Q: What does DFT-r2SCAN give for DyO3Y (#5)?
A: The cell volume (Z = 16) is 1192 Å³ and the volume per atom is 14.90 Å³.